orthorhombic GdLuO3 (No. 62) / r²SCAN / cell volume (20 atoms) 274.8 Å³